Calculated properties

ZrTaTi2Ge2 (P4mm) by r²SCAN -> unit cell volume 102.4 Å³, number of atoms in the cell 6
InAlO3 (R3) by PBEsol -> unit cell volume (hexagonal axes) 325.9 Å³, number of formula units Z 6
Ti6CrMn3Ir2 (Amm2) by PBEsol -> unit cell volume (24 atoms) 323.1 Å³, volume per atom 13.46 Å³
Sr2FeHfO6 (I-4c2) by r²SCAN+U -> unit cell volume 504.0 Å³, number of formula units Z 4
Hg2GeSiAs4 (I-42m) by PET-MAD-S 1.6 (machine-learned potential) -> unit cell volume 398.9 Å³, number of formula units Z 2
Ti3NiSi4 (Pm) by r²SCAN -> unit cell volume 112.7 Å³, number of formula units Z 1
LiNi2F6 (C2) by r²SCAN+U -> unit cell volume (Z = 2) 194.4 Å³
SmMn6Sn4Ge2 (P6/mmm) by r²SCAN -> unit cell volume (Z = 1) 236.5 Å³, volume per atom 18.19 Å³
GeZnO2 (Pmn2_1) by MACE-MPA-0 (machine-learned potential) -> unit cell volume 125.9 Å³, number of atoms in the cell 8
magnesium orthogermanate (Mg2GeO4) (Cmc2_1) by r²SCAN -> unit cell volume 262.4 Å³, number of formula units Z 4, volume per atom 9.371 Å³
Na3Sc3ZrTe8 (R-3m) by r²SCAN+rVV10 -> unit cell volume (hexagonal axes) 1345 Å³, number of formula units Z 3
PdAu2Ag2Sb (P-4m2) by CHGNet 0.3.0 (machine-learned potential) -> unit cell volume (Z = 1) 130.6 Å³, volume per atom 21.77 Å³
Na5Cl4Br (R-3m) by PBEsol -> unit cell volume (hexagonal axes, 30 atoms) 679.9 Å³, volume per atom 22.66 Å³
Rb3MoO3F3 (R3) by HISS -> unit cell volume (hexagonal axes, 30 atoms) 572.5 Å³, volume per atom 19.08 Å³
LiMnVF6 (P321) by r²SCAN+U -> unit cell volume 305.1 Å³, number of formula units Z 3
ZnCdHg8S10 (C222) by PET-MAD-S 1.6+D3(BJ) (machine-learned potential) -> unit cell volume 995.9 Å³, number of atoms in the cell 40
Sn3S4Se2 (P3m1) by r²SCAN+D3(BJ) -> unit cell volume (9 atoms) 216.7 Å³, volume per atom 24.08 Å³
ScHf2ZrN4 (P2/m) by r²SCAN -> unit cell volume (8 atoms) 93.12 Å³
Ba2MgIn2Sb4 (C2/m) by r²SCAN+rVV10 -> unit cell volume (18 atoms) 569.0 Å³
VCu (Pm-3m) by OFR2 -> unit cell volume 24.97 Å³, number of formula units Z 1
CdHgS2 (Pmc2_1) by Stillinger-Weber (force field) -> unit cell volume 199.9 Å³, number of formula units Z 2
trifluoramine (NF3) (P-1) by r²SCAN+rVV10 -> unit cell volume (8 atoms) 101.6 Å³, volume per atom 12.70 Å³
LaAgO3 (Ama2) by MACE-MPA-0 (machine-learned potential) -> unit cell volume (Z = 4) 305.9 Å³
SrS2O (Aea2) by MS1 -> unit cell volume (Z = 4) 381.5 Å³, volume per atom 23.84 Å³